When PtSnO4 (P-42_1m) is calculated with r²SCAN, the cell volume is 137.9 Å³ and the number of formula units Z is 2.
When Zr2InC MAX phase (P6_3/mmc) is calculated with revPBE, the cell volume (Z = 2) is 150.4 Å³.